Simulation summary

r2SCAN with HSE06 band edges predicts that interstitial H in zircon-type LuVO4 (space group I41/amd) (in the growth that favours it most) has an E_f(q = +1, E_F = E_VBM) of -2.04 eV, an E_f(q = 0, E_F = E_VBM) of 1.49 eV and an E_f(q = -1, E_F = E_VBM) of 6.48 eV.

DFT-HSE06 gives the H-vacancy pair (Hᵢ–V_B) in zinc-blende BAs a total magnetization for charge state q = 0 of 2 μB, a total magnetization for charge state q = -1 of 1 μB and a total magnetization for charge state q = -2 of 0 μB.

DFT-r2SCAN predicts that TiPdSi (space group Pnma) has a ρλ product along the least favorable axis of 123 ×10⁻¹⁶ Ω m².

r2SCAN+D3(BJ)-ATM gives K₂GaCl₅ (space group I4mm) (remark: doubtful) a m_h* (harmonic average over directions) of 2.483 m_0.

N12-SX gives Bi₂TeO₆ (space group Cmce) a strong-absorption onset (α = 10 μm⁻¹) of 4.215 eV, a reflectance (589 nm) of 15.13 %, a 589 nm refractive index of 2.273, an extinction coefficient k at 589 nm of 0.000, a 193 nm refractive index of 2.920 and an extinction coefficient k at 193 nm of 1.170.

DFT-HSE06 predicts that Ca substituting for Nb in A15 Nb3Pt (space group Pm-3n) (1 in 24) has an average DOS within approximately ±0.4 eV of the Fermi level of 0.710 states/eV per atom.

r2SCAN with HSE06 band edges gives Al-site Mn (Mn_Al) in Ca₃Al₂N₄ (space group C2/c) a PL FWHM (300 K, electron capture, initial charge +1) of 0.59 eV.

DFT-r2SCAN predicts that LiAg₂F₆ (space group C2/c) has a bulk modulus B_0 of 53 GPa.

DFT-r2SCAN gives AgBO₂ (space group I4̄2d) (remark: without LO-TO splitting) a highest phonon wavenumber at q = 0 (without LO–TO splitting) of 965 cm⁻¹.

DFT-r2SCAN predicts that ScMg15 (space group P-6m2) has a single-crystal elastic constant C11 of 69.8 GPa, a single-crystal elastic constant C12 of 35.1 GPa, a single-crystal elastic constant C13 of 17.3 GPa, a single-crystal elastic constant C33 of 90.4 GPa and a single-crystal elastic constant C44 of 24.1 GPa.

In experiments on PbCl2 (Pnma), the band gap is 4.86 eV (orthorhombic, 5 K, from n=1 and n=2 excitons, assumed hydrogenic, exciton series). r2SCAN+rVV10 gives orthorhombic PbCl₂ a calculated energy gap of 3.41 eV.

r2SCAN+rVV10 gives the neutral Si vacancy (V_Si) in SiAs₄Se₈ (space group F4̄3m) (Si-rich conditions) a total moment difference (final − initial) of 0.0 μB.